First-principles data

Cu₂AuVSe₄ [P4̄2m, no. 111] by r2SCAN -> V/N 23.4 Å^3/atom
Sc₄Pt [I4/m, no. 87] by r2SCAN -> V/N 21.9 Å^3/atom
Fe₃B₀.₇₅C₀.₂₅ [Pnma, no. 62], random substitutional alloy by r2SCAN -> V/N 9.9 Å^3/atom
MgPdCuSi [F4̄3m, no. 216] by r2SCAN -> V/N 13.8 Å^3/atom